DFT results

## In4Ga2Sb3As3 (P-4m2, No. 115)
PET-MAD-S 1.6 (machine-learned potential) results
cell volume V (Z = 1): 355.1 Å³

## TiRhIrGe (I-4m2, No. 119)
r²SCAN results
unit cell volume: 113.8 Å³
number of formula units Z: 2

## Be19CrO20 (P42/mmc)
r2SCAN+U results
unit cell volume (80 atoms): 564.0 Å³

## elpasolite Cs2AgInCl6
PET-OMAD-S (machine-learned potential) results
volume of the conventional unit cell: 1119 Å³
number of atoms in the cell: 40

## YPd5Hg4 (Cmmm, No. 65)
r²SCAN results
volume of the conventional unit cell: 373.0 Å³
number of formula units Z: 2

## RbSrTiNbO6 (Cm, No. 8)
r²SCAN results
conventional cell volume: 258.2 Å³
number of formula units Z: 2

## MnFe2GaO6 (P-1, No. 2)
r2SCAN+U results
unit cell volume (Z = 2): 201.4 Å³
volume per atom: 10.07 Å³

## wurtzite BeTe (P63mc)
revPBE+D3(BJ) results
unit-cell volume: 85.33 Å³
number of atoms in the cell: 4
volume per atom: 21.33 Å³

## LaHgAsO (P4/nmm, No. 129)
HSE06 results
cell volume V (8 atoms): 166.2 Å³
volume per atom: 20.78 Å³

## CoTiF6 (Fm-3m, No. 225)
MACE-MPA-0 (machine-learned potential) results
remark: not the ground state
unit cell volume: 487.6 Å³
number of atoms in the cell: 32
volume per atom: 15.24 Å³

## Cr2Ir (Fd-3m)
LDA results
unit cell volume: 282.7 Å³
number of atoms in the cell: 24
volume per atom: 11.78 Å³

## V2NbGa2 (P4/mbm, No. 127)
SevenNet-0 (machine-learned potential) results
remark: doubtful: it relaxed to a cell whose proportions differ from the given one's by over 8%
cell volume V (10 atoms): 152.1 Å³